Q: What does r2SCAN+rVV10 shifted to the HSE06 gap give for rhombohedral BiNa<sub>2</sub>KCl<sub>6</sub> in R3?
A: The direct optical absorption onset E<sub>onset</sub> at 1 μm⁻¹ is 5.13 eV, the calculated energy difference ΔE (absorption onset minus band gap) is 0.05 eV, the direct optical absorption onset E<sub>onset</sub> at 10 μm⁻¹ is 5.26 eV, the linear absorption coefficient (direct transitions, 589 nm) is 0.00 per μm and the maximum theoretical PV efficiency for a 0.5-micrometer-thick absorber (direct absorption only) is 0.0 %.

Task: estimate the r²SCAN result for tetragonal Al<sub>4</sub>Ir<sub>2</sub>Fe in I4/mmm (lattice fixed to that of FeCo<sub>2</sub>Al<sub>4</sub>).
Answer: bulk modulus B<sub>0</sub> 283 GPa

Q: What does r²SCAN give for tetragonal Ir<sub>4</sub>Th<sub>2</sub>LiSi<sub>3</sub> in P-4m2?
A: The wavelength of the dip in reflectivity is 560 nm and the dip reflectance is 46 %.

Task: estimate the r2SCAN with HSE06 band edges result for the Sn self-interstitial in barium hexafluorostannate in No. 148 (remark: further charges may be stable).
Answer: (4+/2+) charge transition level above the VBM 3.28 eV, (4+/2+) charge transition level below the CBM 4.57 eV, (2+/0) charge transition level above the VBM 5.20 eV and (2+/0) charge transition level below the CBM 2.65 eV

Task: estimate the HSE06+BSE result for cubic NbAlO<sub>4</sub> in F-43m.
Answer: exciton binding energy (lowest direct state) 3.182 eV, lowest optically allowed excitonic transition energy 3.866 eV and refractive index at λ = 589 nm from the Bethe–Salpeter equation 1.630

Task: estimate the r2SCAN+rVV10 result for monoclinic ordered Sr<sub>1.5</sub>Ca<sub>0.5</sub>Pd in C2/m.
Answer: Pd 4d PDOS per atom integrated over occupied states 9.7 and occupied Pd 4d band center relative to the Fermi level -2.80 eV

Task: estimate the r2SCAN+U result for monoclinic MnSe<sub>3</sub>O<sub>9</sub> in Cc.
Answer: electron band mass 6.30 m_e

Q: What does r²SCAN give for orthorhombic Co<sub>6</sub>VTi<sub>5</sub> in Immm?
A: The spontaneous magnetization is 0.51 T and the spin polarization at E<sub>F</sub> is 68 %.

Q: What does SevenNet-l3i5 (machine-learned potential) give for orthorhombic NiIr<sub>2</sub> in Immm?
A: The average volume per atom is 13.4 Å^3/atom.

As measured, ReCl5 (P21/c) has a formation enthalpy of -89 kcal/mol (single crystal, 298 K).
Q: What does r2SCAN+rVV10 give for monoclinic ReCl<sub>5</sub> in P2<sub>1</sub>/c?
A: The heat of formation is -0.86 eV atom⁻¹.

Task: estimate the PBEsol result for tetragonal Pd<sub>4</sub>VW in P4/mmm.
Answer: C33 324.6 GPa, C44 117.1 GPa, direction-averaged Drude plasma frequency 5.995 eV, bare in-plane plasma frequency ω<sub>p</sub>,ab 6.638 eV, intraband plasma frequency ω<sub>p</sub> (E ∥ c) 4.440 eV and directionally averaged resistivity–mean free path product 7.272 10⁻¹⁶ Ω m²

Task: estimate the PBEsol result for monoclinic InTl<sub>2</sub>KF<sub>4</sub> in Pm.
Answer: average volume per atom 20.5 Å^3/atom

Task: estimate the r²SCAN result for the (310) surface of monoclinic Ti<sub>2</sub>ScO<sub>5</sub> in C2/c.
Answer: surface energy 1.23 J m⁻²

Q: What does r²SCAN give for the TiPt<sub>8</sub>–GaAs (110) interface?
A: The interface energy is 0.32 J m⁻².

Q: What does r2SCAN+U+rVV10 give for triclinic CoSiF<sub>6</sub>·6H<sub>2</sub>O in P-1?
A: The C<sub>11</sub> is 26.2 GPa, the C<sub>12</sub> is 13.6 GPa, the C<sub>13</sub> is 13.8 GPa, the C<sub>22</sub> is 28.5 GPa, the C<sub>23</sub> is 13.6 GPa and the C<sub>33</sub> is 30.7 GPa.

Task: estimate the r2SCAN+rVV10 result for CaAl2(CO3)2(OH)4·4H2O in P-1.
Answer: Al 3p PDOS per atom integrated over occupied states 0.7, Al 3p-band center vs. VBM (occupied states) -5.00 eV, H 1s PDOS per atom integrated over occupied states 0.4, H 1s-band center vs. VBM (occupied states) -6.55 eV, C 2p PDOS per atom integrated over occupied states 1.4 and C 2p-band center vs. VBM (occupied states) -5.78 eV

Q: What does r2SCAN+rVV10 give for monoclinic CoCr<sub>2</sub>VAs<sub>3</sub> in C2/m?
A: The crystallographic density D<sub>x</sub> is 6.85 g/cm³, the energy above the lowest-energy combination of other phases is 105 meV/atom, the E<sub>coh</sub> is 4.13 eV atom⁻¹ and the DOS at the Fermi level is 0.42 per eV per atom.

Q: What does r²SCAN give for rhombohedral Ga<sub>2</sub>Pd<sub>3</sub> in R-3m?
A: The 4d-projected local density of states at the Fermi level per eV per palladium atom is 0.13, the 4s-projected local density of states at the Fermi level per eV per gallium atom is 0.030 and the 4p-projected local density of states at the Fermi level per eV per gallium atom is 0.19.

Task: estimate the HSE06 + spin-orbit coupling result for In0.3125Al0.1875Ga0.5As0.625P0.375/In0.625Ga0.375As on InP(110).
Answer: conduction band offset ΔE<sub>c</sub> (positive if lower in In<sub>0.3125</sub>Al<sub>0.1875</sub>Ga<sub>0.5</sub>As<sub>0.625</sub>P<sub>0.375</sub>) -0.330 eV, valence band offset ΔE<sub>v</sub> (positive if lower in In<sub>0.625</sub>Ga<sub>0.375</sub>As) -0.175 eV, calculated band gap E<sub>g</sub> of In<sub>0.3125</sub>Al<sub>0.1875</sub>Ga<sub>0.5</sub>As<sub>0.625</sub>P<sub>0.375</sub> 1.06 eV and calculated band gap E<sub>g</sub> of In<sub>0.625</sub>Ga<sub>0.375</sub>As 0.553 eV

Task: estimate the r2SCAN+rVV10 result for rhombohedral BiAlCdTe in R3m (at T = 600 K).
Answer: lattice thermal conductivity 2.5 W/(m K), k<sub>L</sub> (no isotope scattering) 2.5 W/(m K), lattice thermal conductivity at a crystallite size of 100 nm 1.6 W/(m K), lattice thermal diffusivity 2.0 mm²/s, C<sub>V</sub> 1.24 MJ/(m³ K) and heat-capacity-weighted relative anharmonic linewidth (% of phonon frequency) 3.1

Q: What does TASK give for InGaO3 in Cmc21?
A: The median ħω of optical transitions is 11.12 eV.

Task: estimate the r²SCAN result for orthorhombic SnLa<sub>2</sub> in Pnma.
Answer: density of states at the Fermi level 0.74 per eV per atom

Task: estimate the r2SCAN+rVV10 result for a Fe<sub>3</sub>Si (110)/Fe<sub>2</sub>B (101) junction.
Answer: work of separation per unit area 4.12 J m⁻², minimum interfacial distance 2.10 Å and work function difference (Fe<sub>3</sub>Si minus Fe<sub>2</sub>B) 0.56 eV

Task: estimate the r²SCAN result for neutral antisite S on the Pb sublattice (site 2 of 3) in monoclinic Pb<sub>5</sub>Mg<sub>2</sub>S<sub>7</sub> in C2/m (relative to the pure elements, supercell of 42 atoms).
Answer: E<sub>form</sub> 3.02 eV